Calculations on O1 Zn1 (space group P3m1, trigonal) with PBEsol yield a unit cell volume (Z = 6) of 142.2 Å³.
With r2SCAN, we obtain for Ba1 O5 Pt1 Y2 (space group P4/mbm, tetragonal) a unit cell volume of 252.2 Å³ and a number of atoms in the cell of 18.
Calculations on Bi5 Ga1 (space group P-62m, hexagonal) with PBE yield a unit cell volume (Z = 1) of 186.2 Å³.
With SevenNet-0 (machine-learned potential), we obtain for Ca2LaNbO6 (space group C2/m) a unit cell volume (Z = 2) of 293.3 Å³.